Calculated properties

r²SCAN gives CsNi(CN)2Br [#139] an elastic stiffness constant C11 of 101 GPa, an elastic stiffness constant C12 of 64.4 GPa, an elastic stiffness constant C13 of 8.3 GPa, an elastic stiffness constant C33 of 29.0 GPa, an elastic stiffness constant C44 of 5.2 GPa and an elastic stiffness constant C66 of 41.2 GPa.
r2SCAN+U gives CaNi4O8 [#166] a root-mean-square displacement of Ca along one axis at 298 K of 0.093 Å, a root-mean-square displacement of Ni along one axis at 298 K of 0.066 Å and a root-mean-square displacement of O along one axis at 298 K of 0.076 Å.
r²SCAN gives Zn3Ga4Al [#166] a density of electronic states at ε_F of 0.33 per eV per atom.
r2SCAN+rVV10 with HSE06 band edges gives Ni on W's site in 2H-WS2 [P63/mmc] a number of unpaired electrons per defect of charge +1 of 1, a number of unpaired electrons per defect of charge 0 of 0.00, a number of unpaired electrons per defect of charge -1 of 1 and a number of unpaired electrons per defect of charge -2 of 0.00.
r2SCAN+U shifted to the HSE06 gap predicts that Sr3ZnNiO6 [#167] has a long-wavelength limit of the optical refractive index n_∞ of 2.14, a high-frequency dielectric constant ε_∞ of 4.59, a 589 nm refractive index of 2.26, an optical anisotropy Δn in the long-wavelength limit of 0.092, a Δn(589 nm) of 0.116 and a ν_d of 11.
LDA predicts that bismuth on the molybdenum site (Bi_Mo) (site 3 of 3) in Mo7CrN8 [#156] (1 in every 14 substituted) has a DOS within ~0.4 eV of E_F of 0.478 states/eV per atom, a spin polarization near the Fermi level of -1.69 %, a total magnetic moment per cell of 0.455 μB and a largest on-site spin moment of 0.490 μB.
r2SCAN+rVV10 shifted to the HSE06 gap gives SnGe2Se6 [C2/c] a calculated optical absorption onset relative to E_g of 0.10 eV, a direct absorption onset at α = 10 μm⁻¹ of 2.44 eV, a direct-transition absorption coefficient α(589 nm) of 0.96 per μm and an ideal solar cell efficiency for a 0.5 μm thick absorber with direct absorption only of 19.9 %.
r2SCAN+rVV10 gives RbNb2PSe10 [#7] an EFG tensor eigenvalue V_zz for Rb of 3.02 ×10²¹ V/m², a rubidium electric field gradient (EFG) asymmetry parameter of 0.59, a modulus of the rubidium nuclear quadrupole coupling e²Qq/h of 9.75 MHz, a highest NQR transition frequency for Rb of 5.15 MHz, an EFG tensor eigenvalue V_zz for P of -1.73 ×10²¹ V/m² and a phosphorus electric field gradient (EFG) asymmetry parameter of 0.81.